{"formula": "Sn3AlBa", "sg": "C2/m", "xc": "DFT (r2SCAN)", "volume of the unit cell [Å³]": 624.6, "number of formula units Z": 4}
{"formula": "ZnO", "sg": "P63mc", "xc": "DFT (r2SCAN)", "volume of the unit cell (20 atoms) [Å³]": 235.9}
{"formula": "Zr2Te", "sg": "P63/mmc", "xc": "PET-OMat-S (machine-learned potential)", "volume of the unit cell (6 atoms) [Å³]": 146.8, "volume per atom [Å³]": 24.47}
{"formula": "WHfN", "sg": "P31m", "xc": "DFT (LDA)", "volume of the unit cell [Å³]": 117.2, "number of formula units Z": 3, "volume per atom [Å³]": 13.03}